crystal & symmetry & method & result \\
\hline
SrCaPb2Br8 & P2/m & r²SCAN+rVV10 & mean Bader charge (Sr) 1.60 e; mean Bader charge (Ca) 1.57 e; mean Bader charge (Pb) 1.24 e; mean Bader charge (Br) -0.71 e \\
La2PtCu5 & Cmcm & r2SCAN & mean Bader charge (La) 1.53 e; mean Bader charge (Pt) -1.43 e; mean Bader charge (Cu) -0.33 e \\
monoclinic SrVOSe2 & C2/m, No. 12 & r2SCAN & mean Bader charge (Sr) 1.57 e; mean Bader charge (V) 1.64 e; mean Bader charge (O) -1.26 e; mean Bader charge (Se) -0.98 e \\
rhombohedral Ca2Pd3As & R-3m, No. 166 & r2SCAN & mean Bader charge (Ca) 1.36 e; mean Bader charge (Pd) -0.72 e; mean Bader charge (As) -0.58 e \\
rhombohedral Ni2Sb3 & R-3c, No. 167 & r2SCAN & mean Bader charge (Ni) -0.26 e; mean Bader charge (Sb) 0.17 e \\
tetragonal C20H20S4Sn & I-4, No. 82 & r²SCAN+rVV10 & mean Bader charge (Sn) 1.75 e; mean Bader charge (C) -0.19 e; mean Bader charge (H) 0.05 e; mean Bader charge (S) 0.25 e \\
tetragonal Ba5BiAs2 & I4/mcm, No. 140 & r²SCAN+rVV10 & mean Bader charge (Ba) 1.16 e; mean Bader charge (Bi) -1.92 e; mean Bader charge (As) -1.85 e \\
Mn6Ni16As7 & Fm-3m & r2SCAN & mean Bader charge (Mn) 0.76 e; mean Bader charge (Ni) -0.13 e; mean Bader charge (As) -0.36 e \\
tetragonal Ca2Pd5InAl2 & P4/mbm, No. 127 & r2SCAN & mean Bader charge (Ca) 1.39 e; mean Bader charge (Pd) -1.31 e; mean Bader charge (In) 0.43 e; mean Bader charge (Al) 1.66 e \\
orthorhombic BaYSi2 & Cmcm, No. 63 & r2SCAN & mean Bader charge (Ba) 1.00 e; mean Bader charge (Y) 1.37 e; mean Bader charge (Si) -1.19 e \\
rhombohedral AuSn2As & R-3m, No. 166 & r2SCAN & mean Bader charge (Au) -0.76 e; mean Bader charge (Sn) 0.75 e; mean Bader charge (As) -0.75 e \\
monoclinic KNa3Cu2P2 & Pm, No. 6 & r2SCAN & mean Bader charge (K) 0.71 e; mean Bader charge (Na) 0.81 e; mean Bader charge (Cu) -0.12 e; mean Bader charge (P) -1.45 e \\